Simulation summary

| Compound | Space group | Functional | Result |
|---|---|---|---|
| Mg6Rh5Sn | Immm | r²SCAN | energy above the convex hull 68 meV per atom; atomization energy per atom 3.87 eV atom⁻¹; DOS(E_F) 0.25 per eV per atom; unenhanced Sommerfeld coefficient γ 7.1 mJ/(mol K²); ρ_calc 6.91 g/cm^3; E_form (SOC) -0.475 eV atom⁻¹ |
| AgBr6MnNa2 | P1 | r2SCAN+U+rVV10 | energy above the convex hull 39 meV per atom; DOS(E_F) 0.17 per eV per atom; unenhanced Sommerfeld coefficient γ 4.0 mJ/(mol K²); ρ_calc 4.26 g/cm^3 |
| Sb4TeY5 | I4/m | r2SCAN+rVV10 | energy above the convex hull 0.0 meV per atom; atomization energy per atom 5.02 eV atom⁻¹; DOS(E_F) 0.21 per eV per atom; unenhanced Sommerfeld coefficient γ 5.1 mJ/(mol K²); ρ_calc 5.98 g/cm^3; E_form (SOC) -1.477 eV atom⁻¹ |
| Au8Ga3La3 | C2/m | r²SCAN | energy above the convex hull 23 meV per atom; atomization energy per atom 4.13 eV atom⁻¹; DOS(E_F) 0.46 per eV per atom; unenhanced Sommerfeld coefficient γ 15.3 mJ/(mol K²); ρ_calc 12.35 g/cm^3; E_form (SOC) -0.745 eV atom⁻¹ |
| Ag5Ga2Sn2 | P-1 | r²SCAN | energy above the convex hull 105 meV per atom; atomization energy per atom 2.86 eV atom⁻¹; DOS(E_F) 0.28 per eV per atom; unenhanced Sommerfeld coefficient γ 6.03 mJ/(mol K²); ρ_calc 8.55 g/cm^3; E_form (SOC) 0.096 eV atom⁻¹ |
| AsPdSr | P-6m2 | r²SCAN | energy above the convex hull 0.0 meV per atom; atomization energy per atom 4.00 eV atom⁻¹; DOS(E_F) 0.52 per eV per atom; unenhanced Sommerfeld coefficient γ 3.69 mJ/(mol K²); ρ_calc 6.28 g/cm^3 |
| Ni2PtZn4 | I4/mmm | r²SCAN | energy above the convex hull 73 meV per atom; atomization energy per atom 3.27 eV atom⁻¹; DOS(E_F) 0.28 per eV per atom; unenhanced Sommerfeld coefficient γ 4.69 mJ/(mol K²); ρ_calc 9.77 g/cm^3; E_form (SOC) -0.287 eV atom⁻¹ |
| FeCuSb6 | C2/m | r²SCAN | energy above the convex hull 64 meV per atom; atomization energy per atom 2.91 eV atom⁻¹; DOS(E_F) 0.34 per eV per atom; unenhanced Sommerfeld coefficient γ 6.40 mJ/(mol K²); ρ_calc 7.19 g/cm^3; E_form (SOC) 0.067 eV atom⁻¹ |
| Ga3RuV12 | Pmmm | r²SCAN | energy above the convex hull 32 meV per atom; atomization energy per atom 4.69 eV atom⁻¹; DOS(E_F) 1.12 per eV per atom; unenhanced Sommerfeld coefficient γ 42.1 mJ/(mol K²); ρ_calc 7.14 g/cm^3 |
| In4Ni2Y3 | P-6 | r²SCAN | energy above the convex hull 0.0 meV per atom; atomization energy per atom 4.07 eV atom⁻¹; DOS(E_F) 0.34 per eV per atom; unenhanced Sommerfeld coefficient γ 7.11 mJ/(mol K²); ρ_calc 7.20 g/cm^3 |
| FeGeTi | I4/mmm | r²SCAN | energy above the convex hull 11 meV per atom; atomization energy per atom 4.91 eV atom⁻¹; DOS(E_F) 0.55 per eV per atom; unenhanced Sommerfeld coefficient γ 3.87 mJ/(mol K²); ρ_calc 6.72 g/cm^3 |
| AlTe4Ti2 | C2/m | r²SCAN | energy above the convex hull 96 meV per atom; atomization energy per atom 3.81 eV atom⁻¹; DOS(E_F) 0.43 per eV per atom; unenhanced Sommerfeld coefficient γ 7.07 mJ/(mol K²); ρ_calc 5.90 g/cm^3; E_form (SOC) -0.656 eV atom⁻¹ |